Simulation summary

compound; space group; functional; unit-cell volume (Z = 2) [Å³]
MoNbO₅; P4/nmm, No. 129; DFT (PBEsol); 194.4